Simulation summary

r²SCAN+rVV10 gives Ag$_{2}$MgSiSe$_{4}$ (No. 82) an E$_{f}$ of -0.60 eV per atom.
r²SCAN+rVV10 predicts that Cs5PtAs2 (P63/mmc) has an E$_{f}$ of -0.51 eV per atom.
r2SCAN predicts that TiNb$_{2}$Si$_{2}$ (titanium niobium silicide) (No. 127) has an E$_{f}$ of -0.82 eV per atom.
PBEsol gives Sc$_{4}$Ga$_{3}$N$_{7}$ (scandium gallium nitride) (No. 166) an E$_{f}$ of -1.23 eV per atom.